[r²SCAN+rVV10] Fm-3m Al (100) deposited on Pmmm KAuO2 (010): shortest distance across = 3.54 Å, interface dipole = 1.39 eV